First-principles data

When B4Rh5Sr2 (space group #69) is calculated with r2SCAN meta-GGA, the mean vibrational wavenumber of the Sr sublattice is 130 1/cm, the mean vibrational wavenumber of the Rh sublattice is 177 1/cm and the mean vibrational wavenumber of the B sublattice is 465 1/cm.